DFT results

Q: What does DFT (r2SCAN) give for orthorhombic AgCKO₃ (Ibca, orthorhombic)?
A: The rate of change of the band gap with pressure is 16.3 meV/GPa, the calculated band gap volume deformation potential is -0.59 eV, the calculated logarithmic volume derivative of the minimum direct bandgap is -0.74 eV and the bulk modulus B is 36.5 GPa.

Q: What does DFT (PBEsol) give for Nb4N5 (I4/m) (+1.6% biaxial strain in the (001) plane, other dimensions held)?
A: The lowest zone-center optical phonon frequency (negative if imaginary) is 112.5 cm-1.

Q: What does DFT (r2SCAN) give for RbNa4Ag3F12 (Im-3)?
A: The principal component of the electric field gradient at the rubidium site is 0.00 ×10²¹ V/m², the principal component of the electric field gradient at the sodium site is 0.47 ×10²¹ V/m², the Na quadrupolar asymmetry parameter ηQ is 0.00, the unsigned quadrupole coupling constant (QCC) of Na is 1.19 MHz, the highest ν_NQR(Na) is 0.594 MHz and the principal component of the electric field gradient at the silver site is -9.61 ×10²¹ V/m².

Q: What does r2SCAN+rVV10 give for Mg3ZnTe4 (I-42m)?
A: The net magnetization is 0.00 μ_B/atom.

Q: What does r2SCAN with HSE06 band edges give for a selenium monovacancy in orthorhombic Cu₂MgS₂Se₂Si (Fmm2, orthorhombic)?
A: The emission bandwidth at room temperature for electron capture by a center of charge +2 is 0.32 eV.

Task: estimate the DFT (r2SCAN) result for tetragonal GeRh₄Zn₃ (I4/mmm, tetragonal).
Answer: rhodium 4d occupation number per atom 8.6, occupied Rh 4d band centre relative to EF -2.42 eV, zinc 3d occupation number per atom 10, occupied Zn 3d band centre relative to EF -7.06 eV, germanium 4s occupation number per atom 1.4 and occupied Ge 4s band centre relative to EF -9.81 eV

Q: What does hybrid DFT (HSE06) give for monoclinic Ga₄Mn₂RhRu₅ (Cm, monoclinic) (+2% (010) biaxial strain) (remark: not the ground state)?
A: The density of states within about 0.4 eV of the Fermi energy is 0.355 states/eV per atom, the near-EF spin polarization is 31.10 % and the maximum local spin moment is 3.882 μ_B.

Task: estimate the r2SCAN+rVV10 result for monoclinic C₁₂H₆N₂S₄ (P2₁/c, monoclinic).
Answer: ΔE(VB1–VB2) 0.13 eV

Task: estimate the r2SCAN+rVV10 result for triclinic C₁₄H₁₀N₂NiO₄S₄ (P1̄, triclinic).
Answer: carbon 2p occupation number per atom 2.4, centroid of the occupied C 2p PDOS (E_VBM = 0) -6.31 eV, oxygen 2p occupation number per atom 4.6, centroid of the occupied O 2p PDOS (E_VBM = 0) -4.58 eV, sulfur 3p occupation number per atom 4.3 and centroid of the occupied S 3p PDOS (E_VBM = 0) -2.98 eV

Q: What does hybrid DFT (HSE06) give for HgCdSTe (R3m)?
A: The calculated E_gap is 0.00 eV.

Task: estimate the MS0 result for orthorhombic Al₇CoNb₂Ti₂ (Imm2, orthorhombic) (remark: doubtful: it includes the strain energy of another functional's geometry).
Answer: enthalpy of formation -0.41 eV/atom

Q: What does DFT (r2SCAN) give for orthorhombic O₂Zr (Pnma, orthorhombic)?
A: The ΔE(VB1–VB2) is 0.00 eV.

Task: estimate the hybrid DFT (HSE06) result for a dysprosium substitutional on germanium in chalcopyrite BeGeN₂ (remark: further charges may be stable; 4f levels left out).
Answer: (0/−) CTL above the VBM 0.89 eV and (0/−) CTL below the CBM 3.57 eV

Task: estimate the r2SCAN + spin-orbit coupling result for hexagonal Ge₂Sb₂Te₅ (P3̄m1, trigonal) (remark: The undoped crystal's own electrons and holes change the coefficient by 10 μV/K or more up to 10¹⁸ per cm³ at 300 K, up to 10¹⁹ at 600 K and up to 10²⁰ at 900 K, and the second set's often at heavier doping and lower temperature too. Those values hang on the gap, and on giving electrons and holes the same relaxation time. r2SCAN usually makes a gap too narrow. HSE06 gives these bands a gap of 0.25 eV).
Answer: intrinsic σ/τ along the a axis at 600 K 1.7 ×10¹⁸ per Ω m s

Q: What does r2SCAN+rVV10 give for K2TeO3 (P-3)?
A: The energy separation to the next conduction band at the CBM is 1.18 eV, the minimum splitting between the top two valence bands near the VBM is 0.29 eV, the lowest hole effective mass in any crystal direction is 1.55 m_e, the effective hole mass mh* along the direction of largest mass is 5.02 m_e, the depth of the highest opposite-spin valence state below the valence band maximum is 0.00 eV and the vertical energy spacing from the valence band edge to the next band below is 0.45 eV.

Task: estimate the hybrid DFT (HSE06) result for a magnesium substitutional on copper in orthorhombic CdCu₂S₄Si (Pmn2₁, orthorhombic) (remark: further charges may be stable).
Answer: (+/0) CTL above the VBM 2.30 eV and (+/0) CTL below the CBM 0.04 eV

Task: estimate the DFT (r2SCAN) result for Mn3Pd5 (Cmmm) (wavelength: 827, thickness: 10).
Answer: plasma energy (minimum over polarisation directions) 4.48 eV, ωp,mid/ωp,max (principal values) 0.99, reflectance (827 nm) 50 %, quasi-static Q_LSPR (−ε1/ε2) at 827 nm 0.00, CIE 1976 lightness (L*) 83 and red–green coordinate a* -2

Task: estimate the hybrid DFT (HSE06) result for thortveitite-type In₂O₇Si₂ (remark: or more).
Answer: smallest HSE06 direct gap between the first and second conduction bands near the band edge 3 eV

Task: estimate the r2SCAN0 result for RbSb (P212121) (on the r2SCAN+rVV10 structure).
Answer: calculated direct band gap 1.90 eV
In the lab, it shows a band gap of 0.88 eV.

Task: estimate the DFT (r2SCAN) result for monoclinic NiPdRh (Cm, monoclinic).
Answer: enthalpy of formation 0.04 eV/atom

Task: estimate the r2SCAN+U result for tetragonal GeO₄Zn₂ (I4̄2d, tetragonal).
Answer: crystallographic density Dx 5.27 g/cc
Measurements on GeO4Zn2 (R-3) find a density of 4.823 g/cm³.

Task: estimate the DFT (r2SCAN) result for cubic Cu₃Ta (Fm3̄m, cubic).
Answer: enthalpy of formation 0.11 eV/atom

Task: estimate the DFT (r2SCAN) result for tetragonal Ge₂Zr₃ (P4/mbm, tetragonal).
Answer: lowest principal value of ρe-ph at room temperature from r2SCAN with any correction for spin-orbit interaction 36.23 μΩ·cm

Task: estimate the DFT (r2SCAN) result for LT-GePtTi.
Answer: max. EO coefficient rij 0.55 pm/V, largest EO figure of merit n³r 40.4 pm/V, maximum n³r/ε with ε along the applied field 1.80 pm/V and index of refraction 4.177

Task: estimate the DFT (r2SCAN) result for trigonal AgIO₆Sr (P312, trigonal).
Answer: mh* (ab plane) 6.6 m_e

Q: What does DFT (r2SCAN) give for CuO (P42/mmc)?
A: The enthalpy of formation is -0.71 eV/atom.
Measurements on CuO (C2/c) find a formation enthalpy of -37.1 kcal/mol (298 K).

Task: estimate the r2SCAN+D3(BJ)-ATM result for monoclinic Hf₂S₈TaZr (C2/m, monoclinic).
Answer: density of states within about 0.4 eV of the Fermi energy 0.308 states/eV per atom

Task: estimate the DFT (r2SCAN) result for orthorhombic O₇Sb₂Sr₂ (Imma, orthorhombic).
Answer: Fröhlich coupling constant α for electrons 1.82, conduction-band polaron binding energy 108 meV, polaron effective mass m*p (electron) 0.47 m_e, Fröhlich α (holes) 4.31, hole polaron binding energy 269 meV and h⁺ polaron eff. mass 6.6 m_e

Q: What does r2SCAN+rVV10 give for monoclinic Cl₇Ga₂OSb (P2₁/m, monoclinic)?
A: The electron effective mass along [010] is 2.5 m_e, the electron effective mass in a direction tilted 7 degrees from the c axis is 4.5 m_e and the me* at 7° from the (100) plane normal is 8.6 m_e.

Q: What does hybrid DFT (HSE06) give for monoclinic C₂H₅ClCuO₄ (P2₁/c, monoclinic)?
A: The calculated E_gap is 3.90 eV.

Task: estimate the DFT (r2SCAN) result for tetragonal Al₄Co₃Ir (P4/mmm, tetragonal).
Answer: magnetic polarization J 0.036 T and spin polarisation at the Fermi level 16 %

Q: What does DFT (r2SCAN) give for YNiCuZn (R3m)?
A: The resistivity–mean free path product in the basal plane is 8.298 10⁻¹⁶ Ω m² and the ρ × λ parallel to the c axis is 16.99 10⁻¹⁶ Ω m².